Calculated properties

We ran r2SCAN meta-GGA on Sm2Ru (Pnma) and found that its bulk modulus is 68 GPa.
When C9H7N7 (Pc) is calculated with r²SCAN+rVV10, the C11 is 20.6 GPa, the C12 is 9.6 GPa, the C13 is 12.0 GPa, the C22 is 36.2 GPa, the C23 is 26.8 GPa and the C33 is 37.8 GPa.
When FePt2 (P-62m) is calculated with r2SCAN meta-GGA, the mean Bader basin volume V_Bader of Fe is 9.8 Å³ and the mean Bader basin volume V_Bader of Pt is 16.8 Å³.
When CaNi8F24 (R32) (wavelength: 555, thickness: 200) is calculated with r2SCAN meta-GGA, the minimum plasma energy over polarizations is 1.70 eV, the median-to-maximum ratio of the plasma frequencies along the three principal axes is 0.91, the width of the transparency window above the lowest plasmon is 0.00 eV, the R(555 nm) is 4 %, the localised surface plasmon Q factor (−ε_1/ε_2) for 555 nm light is 0.00 and the CIELAB lightness is 35.
When C9H14ClN3O3 (P21) is calculated with r²SCAN+rVV10, the average electron effective mass is 7.90 m0.
We ran HSE06 hybrid DFT on the C–N complex (CN–NO) in sinoite (Si2N2O) and found that its (2+/1+) charge transition level above the VBM is 0.20 eV, its (2+/1+) charge transition level below the CBM is 6.41 eV, its (1+/0) charge transition level above the VBM is 0.85 eV, its (1+/0) charge transition level below the CBM is 5.76 eV, its (0/1−) charge transition level above the VBM is 2.25 eV and its (0/1−) charge transition level below the CBM is 4.35 eV.
When KUCl5 (C2/c) is calculated with r²SCAN+U, the largest on-site spin moment (sphere-integrated) is 1.87 μ_B, the mean spin splitting ⟨ΔE_s⟩ of the filled bands (topmost 1 eV) is 0.004 eV, the average spin splitting in the lowest 1 eV of unoccupied states is 0.006 eV and the min E(other magnetic orders) − min E(altermagnetic orders) is 0.0 meV per magnetic atom.
We ran r²SCAN+U+rVV10 shifted to the HSE06 gap on TlPuTiCl6 (C2/c) and found that its refractive index n_b at 589 nm is 1.10, its n (λ = 589 nm, E at 5° to a) is 1.71 and its refractive index at 589 nm for light polarized nearly perpendicular to the ab plane is 1.84.